Simulation summary

Calculations on InGaAlP3 (C2221) with r2SCAN meta-GGA yield a hole mass (harmonic mean over directions) of 0.274 m_e.
With r2SCAN meta-GGA, we obtain for CuAg₃Zn₂Si₂S₈ (P1) (-2% strain applied along the [010] axis) a hole mass (harmonic mean over directions) of 0.867 m_e, an energy relative to the unstrained cell of 1.678 meV/atom and a uniaxial stress, positive in tension of -1.286 GPa.